Computed values

Formula & Symmetry & System & Functional & Result \\
\hline
Hg$_3$Ge$_3$Si$_5$O$_{17}$ & P1 & - & r2SCAN & atomic volume 17.6 Å³/atom \\
RbMnF$_5$ & P4/mmm & - & r2SCAN+U & atomic volume 16.7 Å³/atom \\
Si$_5$C$_3$ & P-43m & - & PBE & ω$_{max}$(Γ) of the simulation cell 674.6 1/cm \\
LiSrN & P42/mmc & - & a fit to the RPA's screening (on r2SCAN's bands) & screening wave vector 1.18 Å⁻¹ \\
ScNbN2 & P63/mmc & - & PBEsol, at 300 K with vibrations & V(300 K) from PBEsol including phonons 10.67 Å³/atom \\
NbPd$_2$ & Immm & - & r2SCAN & ΔH$_f$ -0.44 eV/atom \\
BaWON$_2$ & Cmc2$_1$ & - & r2SCAN & ΔH$_f$ -1.55 eV/atom \\
Al$_2$PSb & P-4m2 & uniaxial strain ε = -2% along [100] & PBE+D3(BJ) & calculated energy band gap 0.43 eV \\
Fe(CN)$_2$ & P-31m & - & LDA & atomic volume 11.6 Å³/atom \\
TiSiC$_2$ & R3m & - & PBE0 & calculated E$_g$ (direct) 2.908 eV \\
Y$_2$Rh$_3$PtSi$_4$ & P4/nmm & - & r2SCAN & atomic volume 16.5 Å³/atom \\
Li$_3$CrF$_6$ & P-31m & - & r2SCAN+U & ρ 2.74 g/cm³; formation energy ΔE$_{cp}$ relative to the most competing phases 81 meV per atom \\